First-principles data

r2SCAN meta-GGA gives Mo3NiPtN (No. 198) a single-crystal elastic constant C11 of 486 GPa, a single-crystal elastic constant C12 of 215 GPa and a single-crystal elastic constant C44 of 157 GPa.
r²SCAN+D3(BJ) predicts that In2Al2Se3Te (Pm) has an E_form of -0.67 eV atom⁻¹.
rev-vdW-DF2 predicts that VMo2Se4Te2 (No. 156) has a maximum local spin moment of 0.851 μB.
r2SCAN meta-GGA gives Ca2ZnGa7 (No. 115) a Zn quadrupolar coupling constant C_Q (absolute value) of 12.1 MHz and a Zn NQR frequency ν_NQR (highest line) of 3.63 MHz.
r2SCAN meta-GGA gives Li2CeSnS4 (No. 10) a Ce 5d electron count per atom (filled states) of 1.9, a Ce 4f electron count per atom (filled states) of 1.1, a barycentre of the filled part of the Ce 4f band referenced to the Fermi energy of -0.64 eV, a Sn 5s electron count per atom (filled states) of 1.6, a barycentre of the filled part of the Sn 5s band referenced to the Fermi energy of -5.88 eV and a Sn 5p electron count per atom (filled states) of 1.7.
r²SCAN+U gives Fe2V2O7 (C2/m) a specific heat capacity at constant volume c_V (T = 298 K) of 0.637 kJ/(kg K).
r2SCAN meta-GGA predicts that Ta5Cu (No. 65) has a lowest zone-centre optic mode frequency (negative when imaginary) of 88.64 cm-1.
DD-PBE0 predicts that ZnO2 (Pa-3) (+3% uniaxial strain along [110]) has a calculated minimum direct band gap of 5.018 eV and a median energy of optical transitions of 12.47 eV.
G0W0 with spin-orbit coupling predicts that defect chalcopyrite HgGa2Te4 has a calculated band-gap energy of 1.43 eV.
r2SCAN meta-GGA gives CaPt4Ge12 (Im-3) a mean atoms-in-molecules (AIM) basin volume for Ca of 14.8 Å^3, a mean atoms-in-molecules (AIM) basin volume for Pt of 22.5 Å^3 and a mean atoms-in-molecules (AIM) basin volume for Ge of 18.3 Å^3.
HSE06+BSE gives CClN (No. 107) (3 GPa) an E_b (lowest direct exciton) of 2.458 eV, an energy of the lowest optically active exciton of 4.971 eV and a refractive index at 589 nm including excitonic effects of 1.788.
r²SCAN with spin–orbit coupling predicts that CB electrons in AuAsO3 (No. 12) (remark: The undoped crystal's own electrons and holes change the coefficient by 10 μV/K or more up to 10²⁰ per cm³ at 300 K, up to 10²⁰ at 600 K and up to 10²⁰ at 900 K, and the second set's often at heavier doping and lower temperature too. Those values hang on the overlap, and on giving electrons and holes the same relaxation time. r2SCAN can close a real gap. HSE06 gives these bands a gap of 0.30 eV) has a S (900 K, doping 1e+18 cm⁻³) of -21 μV/K, a S (900 K, doping 1e+19 cm⁻³) of -24 μV/K, a S (900 K, doping 1e+20 cm⁻³) of -50 μV/K and a S (900 K, doping 1e+21 cm⁻³) of -54 μV/K.
MACE-MPA-0 (machine-learned potential) predicts that ordered InAs0.5P0.5 (No. 123) ((3+3) SL) has an E_form of -0.02 eV atom⁻¹.
DFT-LDA predicts that KBiHfTiO6 (F-43m) has an electron effective mass m* of 0.27 mₑ.
r2SCAN meta-GGA predicts that Ca10(O2)(PO4)6 (No. 147) (at T = 300 K) has a phononic part of the thermal conductivity of 1.7 W/mK, an isotope-pure lattice thermal conductivity (LTC) of 1.7 W/mK, a lattice thermal conductivity κ_L for 100 nm grains of 1.5 W/mK, a phonon thermal diffusivity of 0.71 mm²/s, an isochoric heat capacity per unit volume of 2.34 MJ/(m³ K) and a mode-heat-capacity-weighted average anharmonic linewidth as a percentage of frequency of 3.8.
HSE06 hybrid DFT gives CaPdF6 (No. 163) a calculated min. direct gap of 4.39 eV and a calculated band gap including spin-orbit coupling of 4.38 eV.